Calculated properties

Formula  Space group  Functional  Result
trigonal CsRb2LuNb2O8  P-3m1, No. 164  r²SCAN  cell volume 264.0 Å³; number of atoms in the cell 14; volume per atom 18.86 Å³
rhombohedral SnZr2S3Se3  R3, No. 146  r2SCAN+D3(BJ)  cell volume (hexagonal axes, 27 atoms) 665.0 Å³